Calculated properties

With DFT-PBEsol, we obtain for vacancy-ordered double perovskite cesium tellurium chloride [Fm-3m, No. 225] a unit cell volume (Z = 4) of 1134 Å³ and a volume per atom of 31.49 Å³.
Calculations on hauerite (MnS2) [Pa-3] with r2SCAN+rVV10 yield a cell volume V of 218.6 Å³, a number of formula units Z of 4 and a volume per atom of 18.22 Å³.
With DFT-PBEsol, we obtain for monoclinic Y2Ag2Se3S [Cm, No. 8] a cell volume (16 atoms) of 384.6 Å³.
With MACE-MPA-0 (machine-learned potential), we obtain for monoclinic Ti7CoSi8 [Pm, No. 6] a volume of the conventional unit cell of 228.8 Å³ and a number of atoms in the cell of 16.
Calculations on tetragonal Sr5TeSe4 [I4/m, No. 87] with r2SCAN+rVV10 yield a cell volume of 634.6 Å³ and a number of formula units Z of 2.
Calculations on tetragonal ordered Al0.5In0.5P [P-4m2, No. 115] with DFT-PBEsol yield a conventional cell volume of 91.01 Å³, a number of atoms in the cell of 4 and a volume per atom of 22.75 Å³.
With DFT (LDA), we obtain for Sn2S3Te [P3m1] a volume of the conventional unit cell of 141.7 Å³ and a number of formula units Z of 1.
Calculations on orthorhombic niobium dioxide [Fmm2, No. 42] with r2SCAN+D3(BJ) yield a unit cell volume (12 atoms) of 149.6 Å³ and a volume per atom of 12.47 Å³.